Calculations on GaSb-I with PET-OMAD-S (machine-learned potential) yield an estimated Vickers hardness (empirical correlation) of 3.937 GPa, an aggregate compressional wave velocity VP of 3.852 km/s, a polycrystalline transverse sound velocity of 2.162 km/s and an elastic Debye temperature θD of 234.5 K. Experiment gives it a microindentation hardness of 4.48 GPa, a longitudinal speed of sound of 4.26 km/s (298 K), a transverse speed of sound of 2.52 km/s and a Debye temperature of 274 K (zincblende, 200 K, calorimetric).